Within DFT (PBE), the orthorhombic WCoP (010) surface in #62 (7.5 Å film) is found to have a vacuum work function of 4.8 eV.